DFT results

| Crystal | Space group | Theory | Result |
|---|---|---|---|
| BaPbWO6 | P312 | GGA-PBEsol | volume of the unit cell 146.8 Å³; number of formula units Z 1 |
| Rb5GaSe4 | P21/m | GGA-PBE | unit-cell volume 788.0 Å³; number of formula units Z 2 |